Calculated properties

| Crystal | Symmetry | Functional | Remark | Result |
|---|---|---|---|---|
| KTl2BiCl6 | R3 | r2SCAN+rVV10 | - | conventional cell volume (hexagonal axes, Z = 3) 964.8 Å³ |
| Cd5SeTe4 | Cm, no. 8 | PET-MAD-S 1.6 (machine-learned potential) | - | unit cell volume 678.3 Å³; number of formula units Z 2 |
| VMoSe2 | P-3m1, no. 164 | DFT-PBE | doubtful | unit cell volume (Z = 1) 65.25 Å³ |
| TaNiH3 | Cmcm, no. 63 | DFT-r2SCAN | - | volume of the unit cell (Z = 4) 141.2 Å³ |